DFT results

* F6Rb5 (space group C2/m, No. 12): r²SCAN magnetisation 0.043 T, spin polarisation at Fermi level -100 %
* AgAuIn2O4 (space group P-6m2): r2SCAN+SOC (remark: The undoped crystal's own electrons and holes change the coefficient by 10 μV/K or more up to 10²⁰ per cm³ at 300 K, up to 10²¹ at 600 K and up to 10²¹ at 900 K, and the second set's often at heavier doping and lower temperature too. Those values hang on the overlap, and on giving electrons and holes the same relaxation time. r2SCAN can close a real gap. HSE06 gives these bands a gap of 0.59 eV) undoped Seebeck coefficient with scattering by density of states (300 K) -68 μV/K, undoped Seebeck coefficient with scattering by density of states (600 K) -63 μV/K, undoped Seebeck coefficient with scattering by density of states (900 K) -58 μV/K
* CuRhZr (space group Cmcm, No. 63): r²SCAN unscreened plasma energy of free electrons 3.94 eV, least unscreened plasma energy over polarisations 3.65 eV, lowest plasmon 10.77 eV, plasmonic quality −ε1/ε2 at 633 nm 0.05, sunlight absorbed by an opaque piece 41 %, daylight through a 10 nm film 23 %
* Ga2AlPN2 (space group P3m1): PET-OMat-S (machine-learned potential) shear modulus (Hill average) 66.75 GPa, Young's modulus (Hill average) 167.9 GPa, elastic constant C11 199.1 GPa, elastic constant C12 64.44 GPa, elastic constant C13 60.19 GPa, elastic constant C33 281.5 GPa